First-principles data

Calculations on Rb2RuBr6 (rubidium ruthenium bromide) (I4/mmm, tetragonal) with r²SCAN yield a volume of 32.2 Å³/atom.
With r2SCAN, averaged at 300 K, we obtain for Ba2FeTaO6 (barium iron tantalum oxide) (R-3m, rhombohedral) a mean hole effective mass mh* of 1.83 m_0.
With rSCAN, we obtain for Ga2AlSbAs2 (I-4m2) an electron effective mass m* of 0.07 m_0.
Calculations on GeHfSeTe3 (P2_1/m, monoclinic) with r²SCAN yield a magnetization M of 0.00 μB per atom.